Calculated properties

mTASK run on In3GaP4 in I212121, no. 24, neutral P antisite on the In site (P_{In}) (site 2 of 3), 32-atom cell (remark: doubtful) finished: M_tot per cell = 0.222 Bohr magnetons, largest local magnetic moment (spin contribution) = 0.032 Bohr magnetons
r2SCAN + SOC run on Fe2Ni8Ir in C2/m, no. 12 finished: magnetocrystalline anisotropy constant = 0.93 MJ/m³, magnetocrystalline anisotropy (MCA) = 0.071 meV per magnetic atom, magnetic hardness parameter √(K/(μ₀M_s²)) = 0.92, theoretical limit of the magnetic energy product (BH)_max = 273 kJ/m³, spin magnetisation = 1.17 T
HSE06 hybrid DFT run on InGaZnO4 in P2/m, no. 10, Al–F defect pair (Al_{Ga}–F_{i}), an ordered alloy (remark: Al_Ga–F_i(+1) can rearrange into a lower defect; Al_Ga–F_i can rearrange into a lower defect) finished: (+1/+2) double donor level above the valence band = 0.05 eV, (+1/+2) double donor level below the conduction band = 2.94 eV, (0/+1) donor level above the valence band = 0.41 eV, (0/+1) donor level below the conduction band = 2.57 eV
DFT (PBEsol) run on α-SnS, +0.8% biaxial strain in the (001) plane (remark: doubtful: it relaxed to a cell whose proportions differ from the given one's by over 8%) finished: CBM effective mass = 0.20 m₀; vs observed: unstrained SnS (Pnma): electron mass 0.45 m_e (density-of-states, approximate)
HSE06 hybrid DFT run on NaBa3PaO6 in R-3c, no. 167 finished: calculated minimum vertical gap between the valence and conduction bands = 5.52 eV, calculated band gap including spin-orbit coupling = 5.22 eV, calculated lowest direct energy gap with spin–orbit effects = 5.25 eV
r2SCAN meta-GGA run on Ni4PtZn5 in P4/mmm, no. 123 finished: hyperbolic bandwidth = 0.00 eV, average interband dielectric loss factor ε″ over the 800–2500 nm band = 23
r2SCAN meta-GGA run on HfAuAg4 in F-43m, no. 216 finished: crystal density = 12.41 g/cm^3, avg. NN distance rNN = 2.826 Å, cell length a = 7.559 Å, mean bond length between the Ag site and its 6 nearest neighbours = 2.672 Å
r2SCAN and r2SCAN+rVV10 run on wurtzite MgTe finished: optical permittivity ε_opt = 4.96, ionic dielectric constant ε_ion = 2.27, index of refraction = 2.23, refractive index anisotropy (Δn) = 0.022, sub-bandgap reflectance = 0.144, electronic dipole polarizability = 9.08 Å³ per formula unit
r2SCAN meta-GGA run on Na4SnSi2Se6 in C2, no. 5 finished: cell volume per atom = 25.0 Å3/atom
r2SCAN+rVV10 run on C2H8B2F6LiNO in Cmcm, no. 63 finished: average vibrational frequency of the fluorine atoms = 360 cm^-1
HSE06 hybrid DFT run on CaH2S2 in P-3m1, no. 164 finished: calculated band gap Eg = 4.54 eV
r2SCAN+rVV10 run on PbPaCl6 in P-31c finished: E above hull = 40 meV/atom, cohesive energy = 4.17 eV/atom, crystal density = 4.47 g/cm^3, spin-orbit-corrected formation energy per atom = -1.902 eV/atom
rev-vdW-DF2 run on HgGaCl in P3m1, no. 156 finished: lowest optical-branch frequency at the BZ center (negative for an imaginary mode) = 65.44 cm^-1
r2SCAN+rVV10 run on CaC18 in P-62m, no. 189 finished: hyperbolic bandwidth = 0.44 eV, average interband dielectric loss factor ε″ over the 800–2500 nm band = 7.7
DFT (PBEsol) run on Ta2TiNi6Al3 in Immm, no. 71 finished: electronic density of states near the Fermi level (within about 0.4 eV) = 0.699 states/eV per atom, ω_max(Γ) of the simulation cell = 325.8 cm^-1, E_mix (ref. TiNi2Al and TaNi2Al, both Fm-3m) = 0.003 meV/atom
HSE06 hybrid DFT run on La2Sn2O7 in Fd-3m, no. 227, Sn 3d5/2 core level finished: binding energy relative to the valence band maximum = 480.68 eV
HSE06 hybrid DFT run on MgPbSSe in C2/m finished: heat of formation = -0.98 eV/atom
r2SCAN meta-GGA run on Ba2La2AsP in Imma finished: crystal density = 5.577 g/cm^3, avg. NN distance rNN = 3.296 Å, cell length a = 6.593 Å, b-axis lattice constant = 6.597 Å, lattice parameter c = 18.02 Å, mean bond length between the La site and its 8 nearest neighbours = 3.275 Å
GW (G0W0@r2SCAN) run on ZnBeSe2 in Pna21, no. 33 finished: calculated band gap Eg = 4.12 eV
r2SCAN meta-GGA run on Hf3ZrO8 in P-1, no. 2 finished: crystal density = 9.00 g/cm^3, energy relative to competing phases = 0 meV/atom, cohesive energy = 7.75 eV/atom
r2SCAN + SOC run on Sr4Bi2O in I4/mmm, holes (remark: The undoped crystal's own electrons and holes change the coefficient by 10 μV/K or more up to 10¹⁸ per cm³ at 900 K, and the second set's often at heavier doping and lower temperature too. Those values hang on the gap, and on giving electrons and holes the same relaxation time. r2SCAN usually makes a gap too narrow. HSE06 gives these bands a gap of 0.86 eV) finished: maximum power factor divided by relaxation time at 300 K = 5.1 ×10¹⁰ W/(m K² s), maximum power factor divided by relaxation time at 600 K = 13 ×10¹⁰ W/(m K² s), maximum power factor divided by relaxation time at 900 K = 20 ×10¹⁰ W/(m K² s)
r2SCAN meta-GGA run on Ni3Ga7 in Im-3m finished: PDOS(EF) of nickel 3d orbitals per eV per atom of Ni = 0.20, PDOS(EF) of gallium 4s orbitals per eV per atom of Ga = 0.046, PDOS(EF) of gallium 4p orbitals per eV per atom of Ga = 0.15
PBEsol+DMFT run on Pd6MnNiS8 in P2/m, +1% uniaxial strain along [100] finished: largest long-lived d-shell local moment in the paramagnetic state = 4.105 Bohr magnetons, largest instantaneous d-electron local moment = 4.200 Bohr magnetons
SevenNet-0 (machine-learned potential) run on Ta2Ti5 in C2/m finished: heat of formation = -0.01 eV/atom
HSE06 hybrid DFT run on W0.625Mo0.375O3 in P21/c, no. 14, substitutionally disordered alloy finished: calculated band gap Eg = 2.83 eV
r2SCAN meta-GGA run on Ni2RhPt in I-4m2, no. 119 finished: K0 = 236 GPa
HSE06 + SOC run on Ca2LaTaN4 in Pmn21, holes finished: maximum power factor divided by relaxation time at 300 K = 9.1 ×10¹⁰ W/(m K² s), maximum power factor divided by relaxation time at 600 K = 22 ×10¹⁰ W/(m K² s), maximum power factor divided by relaxation time at 900 K = 30 ×10¹⁰ W/(m K² s)
r2SCAN+rVV10 run on RbAuI6 in P-1 finished: DOS effective mass md* of the conduction band = 1.9 m₀, electron effective density of states (Nc) at 300 K = 6.7e+19 per cm³, CB1–CB2 separation = 0.85 eV, effective mass of a hole (m*h) = 1.3 m₀, density of states effective mass of holes = 1.6 m₀, valence band effective density of states Nv at 300 K = 5.2e+19 per cm³
r2SCAN meta-GGA run on HfSi on Si(111), with segregated Er finished: interfacial energy σ = 0.37 J m⁻²
MACE-MPA-0 (machine-learned potential) run on Ti2Co4AgIr in P4/mmm finished: elastic tensor component C44 = 131.7 GPa, ν_VRH = 0.305, speed of sound (longitudinal, polycrystalline) = 5.696 km s⁻¹, aggregate shear-wave velocity VS = 3.018 km s⁻¹, elastic Debye temperature θD = 428.0 K
r2SCAN meta-GGA run on Rh5InAl4 in P4/mmm, no. 123 finished: shear modulus G = 103 GPa, E = 264 GPa, negative ratio of transverse to axial strain = 0.28, crystal density = 8.82 g/cm^3, bulk modulus B = 201 GPa, universal anisotropy index (5G_V/GR + KV/KR − 6) = 0.10
r2SCAN meta-GGA run on La4Ag2N in I4/mmm, no. 139 finished: spontaneous magnetization = 0.022 T, spin polarization of the density of states at the Fermi level = -7 %